{"compound": "cubic HfOs₂Ge", "space_group": "Fm3̄m", "method": "r²SCAN+rVV10", "total magnetic moment [μB per formula unit]": 0.00}
{"compound": "orthorhombic Co₃Y₂Ge₅", "space_group": "Ibam", "method": "DFT-r2SCAN", "total magnetic moment [μB per formula unit]": 0.89}
{"compound": "cubic dysprosium monoselenide", "space_group": "Fm3̄m", "method": "DFT-r2SCAN", "remark": "4f moments left out", "total magnetic moment [μB per formula unit]": 0.00}
{"compound": "monoclinic FeCoBa₂O₆", "space_group": "C2/m", "method": "r²SCAN+U", "total magnetic moment [μB per formula unit]": 5.0}
{"compound": "orthorhombic AlCuNa₂As₂", "space_group": "Ibam", "method": "DFT-r2SCAN", "total magnetic moment [μB per formula unit]": 0.00}
{"compound": "GdYGe2", "space_group": "Amm2", "method": "LDA+U", "remark": "another spin order may be lower", "total magnetic moment [μB per formula unit]": 7.22}
{"compound": "Li3Cu12InTi4Te16", "space_group": "I-43m", "method": "DFT-r2SCAN", "total magnetic moment [μB per formula unit]": 0.00}
{"compound": "hexagonal GaCoTa", "space_group": "P6̄m2", "method": "DFT-r2SCAN", "total magnetic moment [μB per formula unit]": 0.00}
{"compound": "orthorhombic ReNiO₄", "space_group": "Cmmm", "method": "r²SCAN+U", "total magnetic moment [μB per formula unit]": 0.00}
{"compound": "orthorhombic Rh₃Li₂Si₅", "space_group": "Ibam", "method": "DFT-r2SCAN", "total magnetic moment [μB per formula unit]": 0.00}
{"compound": "In2Se5", "space_group": "Cc", "method": "r²SCAN+rVV10", "total magnetic moment [μB per formula unit]": 0.00}
{"compound": "SrMnPdAs2", "space_group": "I-4m2", "method": "DFT-r2SCAN", "total magnetic moment [μB per formula unit]": 0.00}
{"compound": "tetragonal ZrSiN", "space_group": "P4/nmm", "method": "DFT-r2SCAN", "total magnetic moment [μB per formula unit]": 0.00}
{"compound": "rhombohedral AlGdCsCl₇", "space_group": "R3̄", "method": "DFT-r2SCAN", "total magnetic moment [μB per formula unit]": 0.00}
{"compound": "TiSiS", "space_group": "I4/mmm", "method": "DFT-r2SCAN", "remark": "the magnetic order is undecided", "total magnetic moment [μB per formula unit]": 0.11}
{"compound": "triclinic RuAg₂CO₂F₆", "space_group": "P1̄", "method": "HSEsol", "remark": "the magnetic order is undecided", "total magnetic moment [μB per formula unit]": 0.00}
{"compound": "cubic AlIrCoFe", "space_group": "F4̄3m", "method": "DFT-r2SCAN", "total magnetic moment [μB per formula unit]": 5.0}
{"compound": "tetragonal Co₂AlTi", "space_group": "P4/mmm", "method": "AM05", "total magnetic moment [μB per formula unit]": 0.40}
{"compound": "tetragonal FeMnSr₂O₆", "space_group": "P4/mmm", "method": "DFT-PBE", "remark": "other calculations of this phase find no net moment", "total magnetic moment [μB per formula unit]": 6.72}
{"compound": "tetragonal MgTl₂SiSe₄", "space_group": "I4̄2m", "method": "r²SCAN+rVV10", "total magnetic moment [μB per formula unit]": 0.00}
{"compound": "orthorhombic AgSmTe₂", "space_group": "Pnma", "method": "r²SCAN+rVV10", "remark": "4f moments left out", "total magnetic moment [μB per formula unit]": 0.00}
{"compound": "SrZnNF", "space_group": "P4/nmm", "method": "r²SCAN+rVV10", "total magnetic moment [μB per formula unit]": 0.00}
{"compound": "Pt4Ge3Bi2Te3", "space_group": "R3", "method": "r²SCAN+rVV10", "total magnetic moment [μB per formula unit]": 0.00}
{"compound": "monoclinic NiMo₂P", "space_group": "C2/m", "method": "DFT-r2SCAN", "total magnetic moment [μB per formula unit]": 0.00}